* ZrCo3Ge2 [C2/m]: DFT-r2SCAN energy above hull (E_hull) 71 meV atom⁻¹, cohesive energy per atom 4.93 eV atom⁻¹, DOS at the Fermi level 0.49 per eV per atom, unenhanced Sommerfeld coefficient γ 6.96 mJ/(mol K²), theoretical density 8.25 g cm⁻³
* LaNiC [P42/mmc]: r²SCAN, quasi-harmonic to first order, at constant pressure, with the electrons' part, if any C_p(300 K) from r2SCAN 63.6 J/(mol K)
* orthorhombic Gd2TiO5: DFT-r2SCAN vibrational contribution to the entropy at 50 K 16.0 J/(mol K), vibrational contribution to the entropy at 100 K 48.8 J/(mol K), vibrational contribution to the entropy at 200 K 116.8 J/(mol K), vibrational contribution to the entropy at 298 K 174.4 J/(mol K), vibrational contribution to the entropy at 600 K 296.8 J/(mol K), vibrational contribution to the entropy at 1000 K 394.4 J/(mol K)
* Zr5In3Se [P63/mcm]: DFT-r2SCAN energy above hull (E_hull) 0.0 meV atom⁻¹, cohesive energy per atom 4.91 eV atom⁻¹, DOS at the Fermi level 0.61 per eV per atom, unenhanced Sommerfeld coefficient γ 12.96 mJ/(mol K²), theoretical density 7.38 g cm⁻³
* Zn4MnSe4S [Imm2]: DFT-r2SCAN molar heat capacity at constant volume at 50 K 78 J/(mol K), molar heat capacity at constant volume at 100 K 159 J/(mol K), molar heat capacity at constant volume at 200 K 219 J/(mol K), molar heat capacity at constant volume at 298 K 235 J/(mol K), molar heat capacity at constant volume at 600 K 246 J/(mol K), molar heat capacity at constant volume at 1000 K 248 J/(mol K)
* V5Ge3 [P63/mcm], -1.5% biaxial strain in the (0001) plane: PBEsol+DMFT γ 30.080 mJ/(mol K²)
* NH4(HF)3F [R3c]: r²SCAN+rVV10 molar heat capacity at constant volume at 50 K 43 J/(mol K), molar heat capacity at constant volume at 100 K 79 J/(mol K), molar heat capacity at constant volume at 200 K 121 J/(mol K), molar heat capacity at constant volume at 298 K 145 J/(mol K), molar heat capacity at constant volume at 600 K 194 J/(mol K), molar heat capacity at constant volume at 1000 K 232 J/(mol K)
* Ni3AuSn2 [P6/mmm], P6/mmm order with 67% unlike pairs: PBEsol+DMFT γ 10.956 mJ/(mol K²)